First-principles data

orthorhombic NaCaNi₂F₇ (sodium calcium nickel fluoride) (Imma)
functional: PBE+U
total spin moment per formula unit: 0.00 μB

orthorhombic Nb-Cr-Al compound Nb₆Cr₅Al (Immm)
functional: r2SCAN meta-GGA
total spin moment per formula unit: 1.62 μB

Be2SiO4 (I-42d)
functional: r2SCAN meta-GGA
total spin moment per formula unit: 0.00 μB

monoclinic Ba-Ag-Au compound Ba₂AgAu₆ (Pm)
functional: r2SCAN meta-GGA
total spin moment per formula unit: 0.00 μB

tetragonal Ir-Co-Ga compound IrCoGa₂ (P4/mmm)
functional: HSE06 hybrid DFT
remark: other calculations of this phase find no net moment
total spin moment per formula unit: 0.98 μB

Sc3Fe2Si3 (Cmcm)
functional: DFT (PBEsol)
total spin moment per formula unit: 0.00 μB

hexagonal Fe₃AlTe₂ (iron aluminum telluride) (P6₃/mmc)
functional: r2SCAN meta-GGA
remark: the magnetic order is undecided
total spin moment per formula unit: 7.39 μB

orthorhombic ScV₃O₄Cl₄ (Fmm2)
functional: MS1
remark: another spin order may be lower
total spin moment per formula unit: 6.0 μB

cubic Ni₄SnSb₁₂ (nickel tin antimonide) (Im-3)
functional: r²SCAN+rVV10
total spin moment per formula unit: 0.00 μB

Li2PdH4 (Cmce)
functional: r2SCAN meta-GGA
total spin moment per formula unit: 0.00 μB

monoclinic RaSrAm₂O₆ (radium strontium americium oxide) (P2₁/m)
functional: r2SCAN meta-GGA
total spin moment per formula unit: 0.00 μB

BaAgO2 (P4/mmm)
functional: r2SCAN meta-GGA
total spin moment per formula unit: 0.00 μB

α-cadmium(II) sulfate
functional: r²SCAN+rVV10
total spin moment per formula unit: 0.00 μB

Ba4As4Se11 (Pnnm)
functional: r²SCAN+rVV10
total spin moment per formula unit: 0.00 μB

cubic Y-Co-Ga compound YCo₄Ga (F-43m)
functional: LDA (VWN)
total spin moment per formula unit: 4.15 μB

LiZrAs (Pnma)
functional: r2SCAN meta-GGA
total spin moment per formula unit: 0.00 μB

tetragonal CsK₄SbTe (P4/mmm)
functional: r²SCAN+rVV10
total spin moment per formula unit: 0.00 μB

orthorhombic Rb₂Li₁₄Pb₃O₁₄ (rubidium lithium lead oxide) (Immm)
functional: r2SCAN meta-GGA
total spin moment per formula unit: 0.00 μB

monoclinic KRuOCl₄ (C2/m)
functional: rev-vdW-DF2
remark: doubtful: it relaxed to a cell whose proportions differ from the given one's by over 8%; another spin order may be lower
total spin moment per formula unit: 0.93 μB

orthorhombic La₂Al₄O₉ (lanthanum aluminum oxide) (Pbam)
functional: HSE06 hybrid DFT
total spin moment per formula unit: 0.00 μB

tetragonal Sc-Fe-Co compound Sc₄FeCo₃ (P4/mmm)
functional: r2SCAN meta-GGA
remark: another spin order may be lower
total spin moment per formula unit: 2.20 μB

Zr3TiAu4Al4 (C2/m)
functional: r2SCAN meta-GGA
remark: another spin order may be lower
total spin moment per formula unit: 1.66 μB

rhombohedral CsAgF₆ (cesium silver fluoride) (R-3)
functional: r2SCAN meta-GGA
total spin moment per formula unit: 0.00 μB

MnPd5Si (P4/mmm)
functional: TPSS
remark: other calculations of this phase find no net moment
total spin moment per formula unit: 4.08 μB